- potassium chromium molybdenum nitride K2CrMoN4 (P1, no. 1): r2SCAN energy offset ΔE to the next same-spin valence band 0.21 eV
- Cs3NpSe4 (Cmmm): r2SCAN+rVV10 energy offset ΔE to the next same-spin valence band 0.03 eV
- TlFe3(CO3)4 (C2, no. 5): r2SCAN+U energy offset ΔE to the next same-spin valence band 0.00 eV
- cesium cerium yttrium telluride Cs3CeY2Te6 (C2/m, no. 12): r2SCAN+rVV10 energy offset ΔE to the next same-spin valence band 0.73 eV, E_VBM − E_VBM(opposite spin) 0.69 eV
- francium platinum oxide Fr3Pt2O4 (Cmcm, no. 63): r2SCAN energy offset ΔE to the next same-spin valence band 0.00 eV
- lithium copper neptunium selenide Li2Cu2NpSe4 (C2/m, no. 12): r2SCAN energy offset ΔE to the next same-spin valence band 0.08 eV
- K3Cr(AsO4)2 (P-3m1): r2SCAN+U energy offset ΔE to the next same-spin valence band 0.09 eV
- potassium copper uranium sulfide K2Cu2US4 (C2/m, no. 12): r2SCAN energy offset ΔE to the next same-spin valence band 0.41 eV
- barium europium iodide BaEuI4 (C2/c, no. 15): r2SCAN+rVV10 energy offset ΔE to the next same-spin valence band 0.00 eV, E_VBM − E_VBM(opposite spin) 2.41 eV
- CsCdUBr6 (P312): r2SCAN+U energy offset ΔE to the next same-spin valence band 0.00 eV, E_VBM − E_VBM(opposite spin) 2.40 eV
- zinc nickel oxide Zn2Ni11O13 (Immm, no. 71): r2SCAN+U energy offset ΔE to the next same-spin valence band 0.00 eV
- NiGaAtO6 (P-31c, no. 163): r2SCAN+U energy offset ΔE to the next same-spin valence band 0.09 eV
- CePtBi (F-43m): r2SCAN+rVV10 energy offset ΔE to the next same-spin valence band 1.01 eV
- Nb3ICl7 (P3m1, no. 156): r2SCAN+rVV10 energy offset ΔE to the next same-spin valence band 0.83 eV
- K2CrTe3O12 (C2/m, no. 12): r2SCAN energy offset ΔE to the next same-spin valence band 0.25 eV
- Na2PuGeTe4 (P2/m, no. 10): r2SCAN+rVV10 energy offset ΔE to the next same-spin valence band 0.13 eV
- LiCrP2S7 (C2, no. 5): r2SCAN+rVV10 energy offset ΔE to the next same-spin valence band 0.06 eV
- C28H28CoN2O12 (P-1): r2SCAN+rVV10 energy offset ΔE to the next same-spin valence band 0.10 eV, E_VBM − E_VBM(opposite spin) 0.79 eV
- ytterbium bromide YbBr3 (R-3, no. 148): r2SCAN+rVV10 energy offset ΔE to the next same-spin valence band 0.00 eV
- rubidium silver iron chloride RbAgFeCl5 (C2/c, no. 15): r2SCAN+U+rVV10 energy offset ΔE to the next same-spin valence band 0.03 eV
- Tl2MoBr4Cl2 (C2/m, no. 12): r2SCAN+U+rVV10 energy offset ΔE to the next same-spin valence band 0.02 eV
- francium nickel chloride Fr2NiCl4 (I4/mmm, no. 139): r2SCAN+U+rVV10 energy offset ΔE to the next same-spin valence band 0.00 eV
- lithium tungsten oxide Li5WO5 (C2/m, no. 12): r2SCAN+U energy offset ΔE to the next same-spin valence band 2.30 eV
- Rb2ScNpSe4 (P2/m): r2SCAN+rVV10 energy offset ΔE to the next same-spin valence band 0.35 eV
- manganese vanadium oxide MnV2O6 (P-31m, no. 162): r2SCAN+U energy offset ΔE to the next same-spin valence band 0.00 eV
- YFeO3 (P63/mmc): r2SCAN+U energy offset ΔE to the next same-spin valence band 0.00 eV
- rubidium scandium plutonium sulfide Rb2ScPuS4 (P2/m, no. 10): r2SCAN+rVV10 energy offset ΔE to the next same-spin valence band 0.00 eV
- TlCe(CO3)2 (C2/c, no. 15): r2SCAN+U energy offset ΔE to the next same-spin valence band 0.00 eV, E_VBM − E_VBM(opposite spin) 2.06 eV
- CeHBr2 (P63/mmc): r2SCAN+rVV10 energy offset ΔE to the next same-spin valence band 0.00 eV
- europium gallium iodide EuGa2I6 (R3, no. 146): r2SCAN+rVV10 energy offset ΔE to the next same-spin valence band 0.00 eV, E_VBM − E_VBM(opposite spin) 1.80 eV
- chromium fluoride CrF4 (C2/c, no. 15): r2SCAN+U+rVV10 energy offset ΔE to the next same-spin valence band 0.00 eV
- manganese tin sulfide MnSn3S6 (P21/m, no. 11): r2SCAN energy offset ΔE to the next same-spin valence band 0.05 eV